[DFT-r2SCAN] Gd5 In4 Pt2 (space group No. 55): states at the Fermi level = 0.51 per eV per atom
[HISS] Cu1 Ni1 Si2 Ti1 (space group No. 119): lowest optical phonon at the zone centre (negative if imaginary) = 157.1 cm⁻¹